DFT results

orthorhombic La$_3$NTe in #63 | r²SCAN+rVV10 | formation enthalpy: -1.37 eV per atom